Calculated properties

r2SCAN run on Ag2FePd3 in P4/mmm, No. 123 finished: lowest optical phonon at the zone centre (negative if imaginary) = 71.71 cm⁻¹
PBEsol run on In4Al2As3Sb3 in P3m1 finished: lowest optical phonon at the zone centre (negative if imaginary) = 24.43 cm⁻¹
PBEsol run on InAu2Sb in P-6m2 finished: lowest optical phonon at the zone centre (negative if imaginary) = 56.81 cm⁻¹
PET-MAD-S 1.6 (machine-learned potential) run on CuSiP2 in I-42d, No. 122 finished: lowest optical phonon at the zone centre (negative if imaginary) = 114.7 cm⁻¹
rigid-ion Morse (force field) run on SnZrO4 in Cmmm, No. 65, at a pressure of 8 GPa finished: lowest optical phonon at the zone centre (negative if imaginary) = 128.5 cm⁻¹
r2SCAN run on Mn3Si4 in I4/mmm, No. 139 finished: lowest optical phonon at the zone centre (negative if imaginary) = 75.62 cm⁻¹
LDA run on IrMgSb in F-43m, No. 216 finished: lowest optical phonon at the zone centre (negative if imaginary) = 158.3 cm⁻¹
PET-MAD-S 1.6+D3(BJ) (machine-learned potential) run on CH3N3O2S in P-1, at 1.5 GPa finished: lowest optical phonon at the zone centre (negative if imaginary) = 61.65 cm⁻¹
PBEsol run on MnNi7 in Fm-3m finished: lowest optical phonon at the zone centre (negative if imaginary) = 146.0 cm⁻¹
r2SCAN run on CaBa2Na3P2As in Amm2, No. 38, lattice fixed to that of Na3Ba2CaP2Sb finished: lowest optical phonon at the zone centre (negative if imaginary) = 61.78 cm⁻¹, mean electronic relative permittivity = 7.473, long-wavelength refractive index (mean over directions) = 2.734
MACE-MPA-0 (machine-learned potential) run on C15 Co2Nb, (001) plane strained biaxially by +1% finished: lowest optical phonon at the zone centre (negative if imaginary) = 70.38 cm⁻¹
PET-OMat-S (machine-learned potential) run on HfTi2C2 in P3m1 finished: lowest optical phonon at the zone centre (negative if imaginary) = -37.22 cm⁻¹
PBEsol run on AlAuMo in I4mm, No. 107 finished: lowest optical phonon at the zone centre (negative if imaginary) = 94.21 cm⁻¹
PET-MAD-S 1.6 (machine-learned potential) run on ZnK3F6 in P-1, No. 2, (001) plane strained biaxially by -3% finished: lowest optical phonon at the zone centre (negative if imaginary) = 50.10 cm⁻¹
rev-vdW-DF2 run on Pd2AuIn3 in P-3m1 finished: lowest optical phonon at the zone centre (negative if imaginary) = 47.23 cm⁻¹
N12 run on RhAlLi2O4 in P2/m, No. 10 finished: lowest optical phonon at the zone centre (negative if imaginary) = 171.9 cm⁻¹
HSE06 run on ScYC in P2/m, No. 10, +2.4% strain along the [010] axis, no transverse cell relaxation finished: lowest optical phonon at the zone centre (negative if imaginary) = 116.7 cm⁻¹
PBEsol run on Ba4As2ClBr in P2/m, on the lattice of Sr4As2ClBr finished: lowest optical phonon at the zone centre (negative if imaginary) = 33.47 cm⁻¹
r2SCAN run on Ni5CoPtRu in P4/mmm, No. 123 finished: lowest optical phonon at the zone centre (negative if imaginary) = 110.0 cm⁻¹
rigid-ion Morse (force field) run on scheelite zirconium orthogermanate, (001) plane strained biaxially by -1.5% finished: lowest optical phonon at the zone centre (negative if imaginary) = 158.8 cm⁻¹
MACE-MPA-0 (machine-learned potential) run on Zn2Hg2SSe3 in P3m1 finished: lowest optical phonon at the zone centre (negative if imaginary) = 22.60 cm⁻¹
PET-MAD-S 1.6 (machine-learned potential) run on YAcNa2S4 in P2/m, No. 10, at a pressure of 3 GPa finished: lowest optical phonon at the zone centre (negative if imaginary) = 59.66 cm⁻¹
PET-MAD-S 1.6 (machine-learned potential) run on CuPt2W in Pmmm, No. 47 finished: lowest optical phonon at the zone centre (negative if imaginary) = 90.93 cm⁻¹
PBEsol run on titanium monosilicide in Cmmm, No. 65 finished: lowest optical phonon at the zone centre (negative if imaginary) = 151.9 cm⁻¹
PBEsol run on Mg4Mn4Si3Ge in I4mm (remark: not the ground state) finished: lowest optical phonon at the zone centre (negative if imaginary) = 114.0 cm⁻¹
PET-OMAD-S (machine-learned potential) run on InZnTiHf in P4mm, No. 99 finished: lowest optical phonon at the zone centre (negative if imaginary) = 95.67 cm⁻¹
SG4 run on NaAlSe2S in Cm finished: lowest optical phonon at the zone centre (negative if imaginary) = -146.7 cm⁻¹
HSE06 run on Y4Ru3Pd in P4/mmm finished: lowest optical phonon at the zone centre (negative if imaginary) = 96.27 cm⁻¹
PET-OMat-S (machine-learned potential) run on Ti3WSi4 in Pmm2, No. 25 finished: lowest optical phonon at the zone centre (negative if imaginary) = 121.7 cm⁻¹
PBEsol run on Ga2InB2As5 in R3m, No. 160 finished: lowest optical phonon at the zone centre (negative if imaginary) = 36.52 cm⁻¹
HSE06 run on Pd2HfMg in Fm-3m, No. 225, (111) plane strained biaxially by +2% finished: lowest optical phonon at the zone centre (negative if imaginary) = 82.27 cm⁻¹
PBEsol run on indium orthophosphate in Cmmm, No. 65, [010], [100] shear strain component = +5.4% (remark: doubtful: two programs disagree under PBEsol) finished: lowest optical phonon at the zone centre (negative if imaginary) = -51.77 cm⁻¹